We ran PBEsol on Ga5CoFe4 [P4/mmm] and found that its cell volume is 115.9 Å³ and its number of atoms in the cell is 10. We ran r2SCAN on ScS [P6_3/mmc] and found that its cell volume is 72.12 Å³, its number of formula units Z is 2 and its volume per atom is 18.03 Å³. We ran rigid-ion Morse (force field) on TiSiO4 [C2] and found that its cell volume (24 atoms) is 437.6 Å³. When CoCuNiSn [F-43m] is calculated with PET-OMat-S (machine-learned potential), the cell volume is 214.2 Å³ and the number of atoms in the cell is 16. We ran r2SCAN+rVV10 on NaSbTe2 [I41/amd] and found that its cell volume (Z = 4) is 484.2 Å³. We ran r2SCAN on D022 VNi3 [I4/mmm] and found that its cell volume is 86.80 Å³, its number of formula units Z is 2 and its volume per atom is 10.85 Å³. We ran r2SCAN on Ti2CaBa3O8 [P-3m1] and found that its cell volume is 233.5 Å³, its number of formula units Z is 1 and its volume per atom is 16.68 Å³. We ran r2SCAN on Pd3S2 [R32] and found that its cell volume (hexagonal axes) is 257.6 Å³ and its number of atoms in the cell is 15. We ran PET-OMat-S (machine-learned potential) on Al3GaN4 [R3m] and found that its cell volume (hexagonal axes, 24 atoms) is 262.3 Å³ and its volume per atom is 10.93 Å³. We ran r2SCAN on Co2ScHf3 [Fmm2] and found that its cell volume is 430.6 Å³, its number of atoms in the cell is 24 and its volume per atom is 17.94 Å³. When MgLaSn [Fmmm] is calculated with HSE06, the cell volume (Z = 8) is 691.7 Å³ and the volume per atom is 28.82 Å³. When PdPtGe2 [Pmn2_1] is calculated with SevenNet-0 (machine-learned potential), the cell volume is 133.6 Å³ and the number of atoms in the cell is 8. When La2ZnRhO6 [P21/c] is calculated with PET-OMat-S (machine-learned potential), the cell volume (Z = 2) is 255.7 Å³ and the volume per atom is 12.79 Å³. We ran PET-OMat-S (machine-learned potential) on HfRuPtSi2 [I-4m2] and found that its cell volume is 156.5 Å³ and its number of atoms in the cell is 10. When VAlO3 [R-3] is calculated with MACE-MPA-0 (machine-learned potential), the cell volume (hexagonal axes, 30 atoms) is 289.1 Å³. We ran r2SCAN+U on LaMn7O12 [C2/m] and found that its cell volume is 420.4 Å³ and its number of formula units Z is 2.